DFT results

We ran r²SCAN+rVV10 on a MgLi2Cl4(102) slab (P4122) and found that its surface energy σ is 0.4 J/m2.

When BaGeOF4 (Pbcm) is calculated with r²SCAN, the bulk modulus B0 is 70 GPa.

We ran r²SCAN+rVV10 with HSE06 band edges on P6/mmm NdGa2(10-12) on Fm-3m CrN(100) (remark: this method failed a lab check: a barrier's change between two metals on one substrate; 4f levels left out) and found that its n-type barrier height is 0.457 eV and its p-type barrier height is 1.16 eV.

When monoclinic CrI3 (evaluated at temperature T = 300 K) is calculated with r²SCAN+U+rVV10, the third-order force as a percentage of the second-order force for classical thermal displacements is 18, the percent of heat-carrying phonon scattering due to four-phonon processes is 8 and the percentage contribution of tunneling to thermal conductivity is 2.

When CsAgPb2F8 (P2/m) is calculated with r²SCAN, the density of states at the Fermi level with spin-orbit coupling is 0.16 per eV per atom.

We ran r²SCAN+rVV10 on HgLi2GeSe4 (I-42m) (evaluated at temperature T = 300 K) and found that its third-order force as a percentage of the second-order force for classical thermal displacements is 23, its percent of heat-carrying phonon scattering due to four-phonon processes is 28 and its percentage contribution of tunneling to thermal conductivity is 5.

We ran r²SCAN+U on V4CaO9 (P4/n) and found that its bulk modulus B0 is 65 GPa.

When a KMnF4·H2O(10-1) slab (C2/c) (outermost layer H, subsurface HO) is calculated with r²SCAN+U, the tensile surface stress τ averaged over in-plane directions is 0.0 N/m.

We ran HSE06 on a neutral C interstitial in Zn3GeSb4 (I-42m) (32-atom cell) and found that its D(E) averaged from about 0.4 eV below to about 0.4 eV above EF is 0.285 states/eV per atom.

We ran vdW-DF-cx on a (100) film of Pb2SnS3 (about 8 Å thick ({110} on the underlying cubic axes), with Hg for the outermost Pb) and found that its ionization potential (IP) is 5.0 eV.

When P in an interstitial position in SnGe2Si (I-42d) is calculated with a hydrogen-like model (on r²SCAN's band mass) (remark: a hydrogen-like estimate), the acceptor ionisation energy (EA − EV) is 0.01 eV and the depth ΔE of the deepest defect level from the closer of Ec and Ev is 0.01 eV.

We ran HSE06 on TiSi2O6 (C2) and found that its calculated energy gap is 6.2 eV.